compound & space group & system & functional & cleavage energy Ecl [meV/Å²] & isotropic part of the surface stress tensor (positive for tension) [N/m] \\
\hline
SbSe2 & C2/m & (20-1) surface, ending in Se over Se and Sb & r2SCAN+rVV10 & 22.2 & 0.2 \\
(001) Ca(NH3)2(BH4)2 surface & Pbcn, no. 60 & H-terminated, with H and N beneath & r2SCAN+rVV10 & 20.7 & 0.2 \\